Calculated properties

Q: What does r²SCAN+SOC give for free carriers (electrons) in β-SnB₄O₇?
A: The highest power factor over relaxation time (300 K) is 3.3 ×10¹⁰ W/(m K² s), the highest power factor over relaxation time (600 K) is 9.4 ×10¹⁰ W/(m K² s) and the highest power factor over relaxation time (900 K) is 15 ×10¹⁰ W/(m K² s).

Q: What does r²SCAN give for Ta₄NbCr (No. 123)?
A: The elastic constant (C11) is 290 GPa, the elastic constant (C12) is 142 GPa, the elastic constant (C13) is 150 GPa, the elastic constant (C33) is 286 GPa, the elastic constant (C44) is 60.0 GPa and the elastic constant (C66) is 53.9 GPa.

Task: estimate the r²SCAN result for Zn₈Ga₂Al (No. 12).
Answer: electrons per atom (filled shells, Al 3p) 3.4 and band centre from the Fermi level (filled shells, Al 3p) -4.10 eV

Task: estimate the r²SCAN with HSE06 band edges result for nitrogen on the sulfur site (NS) in CuMg₂InS₄ (No. 121) (remark: further charges may be stable).
Answer: transition level above valence band (0/-1) 1.01 eV and transition level below conduction band (0/-1) 1.39 eV